DFT results

Calculations on K3HPo [Pm-3m] with r2SCAN shifted to the HSE06 gap + spin-orbit coupling yield a long-wavelength refractive index of 2.05, a high-frequency dielectric constant of 4.20, a 589 nm refractive index of 2.23, a Vd of 6.3, a direct absorption onset at α = 1 μm⁻¹ of 2.79 eV and a calculated blueshift of the absorption onset from the bandgap of 0.01 eV.